DFT results

We ran r²SCAN on Sc2RuAl3 in P63/mmc and found that its rms displacement along one axis at 0 K (Sc) is 0.047 Å, its rms displacement along one axis at 0 K (Ru) is 0.037 Å and its rms displacement along one axis at 0 K (Al) is 0.050 Å.
We ran r²SCAN on BaMg2S3 in Immm and found that its rms displacement along one axis at 0 K (Ba) is 0.042 Å, its rms displacement along one axis at 0 K (Mg) is 0.058 Å and its rms displacement along one axis at 0 K (S) is 0.054 Å.
When ordered Mg0.5Cd0.5Te in Pmc21 is calculated with r2SCAN+rVV10, the rms displacement along one axis at 0 K (Mg) is 0.064 Å, the rms displacement along one axis at 0 K (Cd) is 0.049 Å and the rms displacement along one axis at 0 K (Te) is 0.044 Å.
When Mg2SnSiAs4 in I-4 is calculated with r2SCAN+rVV10, the rms displacement along one axis at 0 K (Mg) is 0.061 Å, the rms displacement along one axis at 0 K (Sn) is 0.039 Å, the rms displacement along one axis at 0 K (Si) is 0.049 Å and the rms displacement along one axis at 0 K (As) is 0.044 Å.
We ran r2SCAN+U on layered perovskite dipotassium nickel tetrafluoride and found that its rms displacement along one axis at 0 K (K) is 0.059 Å, its rms displacement along one axis at 0 K (Ni) is 0.040 Å and its rms displacement along one axis at 0 K (F) is 0.067 Å.
We ran r²SCAN on TiAuAl in P63/mmc and found that its rms displacement along one axis at 0 K (Ti) is 0.044 Å, its rms displacement along one axis at 0 K (Au) is 0.033 Å and its rms displacement along one axis at 0 K (Al) is 0.055 Å.
When cinnabar-type mercury(II) selenide in P3221 is calculated with r2SCAN+rVV10, the rms displacement along one axis at 0 K (Hg) is 0.044 Å and the rms displacement along one axis at 0 K (Se) is 0.046 Å.
When ordered Ba0.8Ca0.2F2 in I4/m is calculated with r²SCAN, the rms displacement along one axis at 0 K (Ba) is 0.037 Å, the rms displacement along one axis at 0 K (Ca) is 0.051 Å and the rms displacement along one axis at 0 K (F) is 0.067 Å.
We ran r2SCAN+rVV10 on Tl2TeI2Cl4 in I4/m and found that its rms displacement along one axis at 0 K (Tl) is 0.054 Å, its rms displacement along one axis at 0 K (Te) is 0.042 Å, its rms displacement along one axis at 0 K (I) is 0.050 Å and its rms displacement along one axis at 0 K (Cl) is 0.070 Å.
We ran r²SCAN on PtS2 in Fd-3m and found that its rms displacement along one axis at 0 K (Pt) is 0.028 Å and its rms displacement along one axis at 0 K (S) is 0.046 Å.
We ran r²SCAN on tetragonal copper manganese arsenide and found that its rms displacement along one axis at 0 K (Mn) is 0.050 Å, its rms displacement along one axis at 0 K (Cu) is 0.050 Å and its rms displacement along one axis at 0 K (As) is 0.041 Å.
When Ca2RhTiO6 in P21/c is calculated with r²SCAN, the rms displacement along one axis at 0 K (Ca) is 0.049 Å, the rms displacement along one axis at 0 K (Rh) is 0.028 Å, the rms displacement along one axis at 0 K (Ti) is 0.040 Å and the rms displacement along one axis at 0 K (O) is 0.056 Å.